formula	space group	system	theory	result
Zn2NiWO6	P21/c, #14	-	r²SCAN+U	elastic constant (C11) 287 GPa; elastic constant (C12) 135 GPa; elastic constant (C13) 114 GPa; elastic constant (C22) 345 GPa; elastic constant (C23) 131 GPa; elastic constant (C33) 262 GPa
B5SbAs4	R3m	(11-20) surface, 6.9 Å film	DFT (r2SCAN)	calculated band gap 0.63 eV
CeMnH4	Cmcm	-	DFT (r2SCAN)	volume 9.2 Å³ per atom
stannite CuZn2InSe4	-	-	DFT (r2SCAN)	bulk modulus 63 GPa